DFT results

| crystal | symmetry | case | theory | remark | result |
|---|---|---|---|---|---|
| monoclinic ZrO2 | P21/c | interstitial H | HSE | - | defect magnetic moment μ in the q = +1 state 0 μB; defect magnetic moment μ in the q = -1 state 0 μB |
| theta-Al2O3 | - | Mg_Al–Hf_Al pair | HSE | - | defect magnetic moment μ in the q = +1 state 1 μB; defect magnetic moment μ in the q = 0 state 0 μB; defect magnetic moment μ in the q = -1 state 1 μB; defect magnetic moment μ in the q = -2 state 0 μB |
| hafnium zirconium oxide HfZrO4 | Pc, No. 7 | Y_Zr–Ti_Hf pair, ordered alloy structure | HSE | - | defect magnetic moment μ in the q = 0 state 1 μB; defect magnetic moment μ in the q = -1 state 0 μB; defect magnetic moment μ in the q = -2 state 1 μB; defect magnetic moment μ in the q = -3 state 2 μB |
| α-quartz SiO2 | P3_221, No. 154 | Ga_Si–Al_Si pair | HSE | - | defect magnetic moment μ in the q = 0 state 0 μB; defect magnetic moment μ in the q = -1 state 1 μB; defect magnetic moment μ in the q = -2 state 0 μB |
| monoclinic HfO2 | P21/c | vacancy of O next to a vacancy of O | HSE | - | defect magnetic moment μ in the q = -3 state 1 μB |
| h-BN | P63/mmc | Al on B's site next to C on B's site | HSE | - | defect magnetic moment μ in the q = +1 state 0 μB; defect magnetic moment μ in the q = 0 state 1 μB; defect magnetic moment μ in the q = -1 state 0 μB |
| hafnon (HfSiO4) | - | V_O–N_O pair | HSE | the host may rearrange around N_O–v_O(+6); N_O–v_O(+6) may not be converged | defect magnetic moment μ in the q = +6 state 1 μB |